First-principles data

In₂BAl₂N₅ (R3m) by DFT (PBEsol) → cell volume V (hexagonal axes, 30 atoms) 344.4 Å³
Mg2La (Fd-3m) by PET-OMAD-S (machine-learned potential) → cell volume V (Z = 8) 655.5 Å³, volume per atom 27.31 Å³
MnNa₃H₆ (R3̄) by DFT (PBEsol) → cell volume V (hexagonal axes) 316.4 Å³, number of atoms in the cell 30
Co₃La₂ (Fdd2) by DFT (r2SCAN) → cell volume V 807.6 Å³, number of atoms in the cell 40, volume per atom 20.19 Å³
Ca2BN2F (Pnma) by DFT (r2SCAN) → cell volume V (24 atoms) 332.2 Å³
RbCuBr4 (P21/c) by r²SCAN+rVV10 → cell volume V (Z = 2) 370.9 Å³
AlPd₆La₂ (P3̄m1) by PET-OMat-S (machine-learned potential) → cell volume V 174.2 Å³, number of atoms in the cell 9, volume per atom 19.36 Å³
CuAgZr₂ (P4/mmm) by SOGGA → cell volume V 70.33 Å³, number of atoms in the cell 4
Hf2MoPt (P4/mmm) by HISS → cell volume V (4 atoms) 72.11 Å³
Mn₃LiC (Pm3̄m) by DFT (r2SCAN) → cell volume V (5 atoms) 65.10 Å³
AgMgCa₂Sr₂ (P1̄) by DFT (PBEsol) → cell volume V (12 atoms) 436.5 Å³, volume per atom 36.38 Å³
Cr3Pd2 (Fmmm) by DFT (PBEsol) → cell volume V 252.6 Å³, number of atoms in the cell 20